{"compound": "Al3Sc2Li", "space_group": "P63/mmc", "method": "DFT (PBE)", "unit cell volume [Å³]": 217.9, "number of formula units Z": 2, "volume per atom [Å³]": 18.16}